First-principles data

## CrGa2O4 [P-3m1]
r²SCAN+rVV10 results
lowest q = 0 optical phonon frequency ν_opt (minus sign if imaginary): 52.10 1/cm

## Al5Sr2Zn5 [Pmmm]
linear response in r²SCAN results
λ: 0.42